[r2SCAN meta-GGA] Pt₂ScY (P2₁/m, #11): unscreened Drude plasma frequency ħω_p = 4.41 eV, minimum unscreened plasma energy over polarizations = 3.85 eV, energy of the lowest-lying plasmon = 12.57 eV, −Re(ε)/Im(ε) at a wavelength of 633 nm = 0.38, solar-weighted absorptance of an optically thick sample = 41 %, VLT (10 nm film) = 31 %
[r2SCAN meta-GGA] Ag₆MgY (C2/m, #12): unscreened Drude plasma frequency ħω_p = 5.22 eV, minimum unscreened plasma energy over polarizations = 4.67 eV, energy of the lowest-lying plasmon = 8.92 eV, −Re(ε)/Im(ε) at a wavelength of 633 nm = 0.69, solar-weighted absorptance of an optically thick sample = 30 %, VLT (10 nm film) = 30 %
[r2SCAN meta-GGA] Dy₅Ge₃C (P6₃/mcm, #193): unscreened Drude plasma frequency ħω_p = 1.91 eV, minimum unscreened plasma energy over polarizations = 1.11 eV, energy of the lowest-lying plasmon = 15.40 eV, solar-weighted absorptance of an optically thick sample = 53 %, VLT (10 nm film) = 29 %, width of the hyperbolic frequency range = 0.00 eV
[r2SCAN meta-GGA] Zn₃Ba₂ (Cmcm, #63): unscreened Drude plasma frequency ħω_p = 3.10 eV, minimum unscreened plasma energy over polarizations = 2.37 eV, energy of the lowest-lying plasmon = 9.02 eV, −Re(ε)/Im(ε) at a wavelength of 633 nm = 1.4, solar-weighted absorptance of an optically thick sample = 34 %, VLT (10 nm film) = 52 %
[r2SCAN meta-GGA] Ga₆Au₂Pt (Immm, #71): unscreened Drude plasma frequency ħω_p = 7.44 eV, minimum unscreened plasma energy over polarizations = 7.31 eV, energy of the lowest-lying plasmon = 14.85 eV, −Re(ε)/Im(ε) at a wavelength of 633 nm = 0.85, solar-weighted absorptance of an optically thick sample = 26 %, VLT (10 nm film) = 31 %
[r2SCAN meta-GGA] MgCa₅ (Cmmm, #65): unscreened Drude plasma frequency ħω_p = 3.83 eV, minimum unscreened plasma energy over polarizations = 3.60 eV, energy of the lowest-lying plasmon = 4.36 eV, transparency window width above the plasmon energy = 0.00 eV, −Re(ε)/Im(ε) at a wavelength of 633 nm = 2.1, solar-weighted absorptance of an optically thick sample = 24 %
[r2SCAN+rVV10] CuBa₂S₃ (Immm, #71): unscreened Drude plasma frequency ħω_p = 2.32 eV, minimum unscreened plasma energy over polarizations = 0.26 eV, energy of the lowest-lying plasmon = 1.60 eV, onset of interband transitions = 1.92 eV, transparency window width above the plasmon energy = 0.32 eV, solar-weighted absorptance of an optically thick sample = 73 %
[r2SCAN meta-GGA] Pt₅RhY₂ (Pbam, #55): unscreened Drude plasma frequency ħω_p = 4.54 eV, minimum unscreened plasma energy over polarizations = 4.14 eV, energy of the lowest-lying plasmon = 13.01 eV, solar-weighted absorptance of an optically thick sample = 42 %, VLT (10 nm film) = 18 %, width of the hyperbolic frequency range = 0.00 eV
[r2SCAN+rVV10] Y₈Ge₃PSe₃ (R3̄m, #166): unscreened Drude plasma frequency ħω_p = 2.15 eV, energy of the lowest-lying plasmon = 15.57 eV, solar-weighted absorptance of an optically thick sample = 62 %, VLT (10 nm film) = 43 %, width of the hyperbolic frequency range = 0.00 eV, mean imaginary dielectric constant ε₂ due to interband transitions at wavelengths of 800 to 2500 nm = 14
[r2SCAN meta-GGA] Ga₄IrNiSc₂ (Amm2, #38): unscreened Drude plasma frequency ħω_p = 4.17 eV, minimum unscreened plasma energy over polarizations = 3.46 eV, energy of the lowest-lying plasmon = 15.65 eV, −Re(ε)/Im(ε) at a wavelength of 633 nm = 0.00, solar-weighted absorptance of an optically thick sample = 44 %, VLT (10 nm film) = 27 %
[r2SCAN meta-GGA] In₆PdRhBa₂ (Immm, #71): unscreened Drude plasma frequency ħω_p = 2.62 eV, minimum unscreened plasma energy over polarizations = 2.56 eV, energy of the lowest-lying plasmon = 10.63 eV, −Re(ε)/Im(ε) at a wavelength of 633 nm = 0.25, solar-weighted absorptance of an optically thick sample = 40 %, VLT (10 nm film) = 22 %
[r2SCAN meta-GGA] Sr3MgIr8 (R3m): unscreened Drude plasma frequency ħω_p = 2.85 eV, minimum unscreened plasma energy over polarizations = 2.50 eV, energy of the lowest-lying plasmon = 21.80 eV, −Re(ε)/Im(ε) at a wavelength of 633 nm = 0.48, solar-weighted absorptance of an optically thick sample = 32 %, VLT (10 nm film) = 15 %
[r2SCAN+rVV10] Ag₅Br₄Cl₂ (C2/m, #12): unscreened Drude plasma frequency ħω_p = 1.28 eV, minimum unscreened plasma energy over polarizations = 0.68 eV, energy of the lowest-lying plasmon = 1.48 eV, transparency window width above the plasmon energy = 0.00 eV, solar-weighted absorptance of an optically thick sample = 83 %, VLT (10 nm film) = 94 %
[r2SCAN meta-GGA] Ir₂Ni₂W₃ (Cmmm, #65): unscreened Drude plasma frequency ħω_p = 5.24 eV, minimum unscreened plasma energy over polarizations = 3.10 eV, energy of the lowest-lying plasmon = 15.05 eV, −Re(ε)/Im(ε) at a wavelength of 633 nm = 0.02, solar-weighted absorptance of an optically thick sample = 35 %, VLT (10 nm film) = 13 %
[r2SCAN meta-GGA] PtNiY₂ (Pmn2₁, #31): unscreened Drude plasma frequency ħω_p = 3.62 eV, minimum unscreened plasma energy over polarizations = 2.86 eV, energy of the lowest-lying plasmon = 12.41 eV, −Re(ε)/Im(ε) at a wavelength of 633 nm = 0.10, solar-weighted absorptance of an optically thick sample = 41 %, VLT (10 nm film) = 25 %
[r2SCAN meta-GGA] Mg8Rh2Ir (C2/m): unscreened Drude plasma frequency ħω_p = 4.62 eV, minimum unscreened plasma energy over polarizations = 4.19 eV, energy of the lowest-lying plasmon = 13.25 eV, −Re(ε)/Im(ε) at a wavelength of 633 nm = 0.33, solar-weighted absorptance of an optically thick sample = 40 %, VLT (10 nm film) = 31 %